| Compound | Symmetry | Case | Theory | DOS near EF (about ±0.2 eV) [states/eV per atom] |
|---|---|---|---|---|
| marcasite-type RhN₂ | - | +0.8% strain applied along the [010] axis | BLYP | 0.541 |
| Sc₃N₂ | P3̄m1, trigonal | - | optB88-vdW | 0.327 |